Calculated properties

Task: estimate the PET-MAD-S 1.6+D3(BJ) (machine-learned potential) result for AgLiH$_{2}$ (space group Pmn2$_{1}$).
Answer: volume of the conventional unit cell 82.87 Å³ and number of atoms in the cell 8

Q: What does r2SCAN+U give for PdNiAgO$_{4}$ (space group Imma)?
A: The volume of the conventional unit cell is 326.2 Å³ and the number of atoms in the cell is 28.

Task: estimate the r²SCAN result for Ni$_{2}$HfSi$_{2}$ (space group I4/mmm).
Answer: volume of the conventional unit cell 133.4 Å³, number of formula units Z 2 and volume per atom 13.34 Å³

Q: What does r²SCAN give for Al$_{3}$FeLa (space group Pm-3m)?
A: The volume of the conventional unit cell (5 atoms) is 96.35 Å³.